- Hf2InP in R3m: r²SCAN energy above hull 60 meV/atom, cohesive energy 5.45 eV/atom, states at Fermi level 0.41 per eV per atom, unenhanced Sommerfeld coefficient 3.88 mJ/(mol K²), density 10.12 g/cm³, formation energy with spin-orbit coupling -0.827 eV/atom
- Cu4In in Imma: r²SCAN energy above hull 42 meV/atom, cohesive energy 3.58 eV/atom, states at Fermi level 0.30 per eV per atom, unenhanced Sommerfeld coefficient 3.55 mJ/(mol K²), density 9.12 g/cm³
- FeSi2 in Fm-3m: r²SCAN energy above hull 205 meV/atom, cohesive energy 4.75 eV/atom, states at Fermi level 0.76 per eV per atom, unenhanced Sommerfeld coefficient 5.40 mJ/(mol K²), density 4.80 g/cm³; vs measured: FeSi2 (β, orthorhombic, Cmce): density = 4.93 g/cm³ (X-ray)
- GdNi2P2 in I4/mmm, +1.6% uniaxial strain along [100], other dimensions held: PBEsol+DMFT electronic heat capacity coefficient γ 4.450 mJ/(mol K²)
- Sc3GeSe2 in Immm: r2SCAN, harmonic vibrational entropy at 298 K by r2SCAN 187.8 J/(mol K), highest phonon at Γ without the LO shift by r2SCAN 256 cm⁻¹, most imaginary phonon (negative, or 0 if there is none) by r2SCAN 0 cm⁻¹, lowest optical phonon at Γ (negative if imaginary) by r2SCAN 112 cm⁻¹, mean phonon frequency by r2SCAN 176 cm⁻¹, zero-point energy by r2SCAN 32.7 meV per atom
- In2Te3 in P-3m1: r2SCAN+rVV10 energy above hull 63 meV/atom, cohesive energy 2.92 eV/atom, states at Fermi level 0.37 per eV per atom, unenhanced Sommerfeld coefficient 4.40 mJ/(mol K²), density 6.46 g/cm³, formation energy with spin-orbit coupling -0.357 eV/atom; vs measured: In2Te3 (F-43m): cohesive energy = 2.72 eV per atom (heats of formation), density = 5.78 g/cm³ (300 K), formation enthalpy = -47 kcal/mol (298 K)
- IrCuAl2 in Cmme: r²SCAN energy above hull 0.0 meV/atom, cohesive energy 5.27 eV/atom, states at Fermi level 0.08 per eV per atom, unenhanced Sommerfeld coefficient 0.76 mJ/(mol K²), density 9.68 g/cm³, formation energy with spin-orbit coupling -0.708 eV/atom
- ZrV2C2 in R-3m: PBEsol+DMFT electronic heat capacity coefficient γ 6.085 mJ/(mol K²)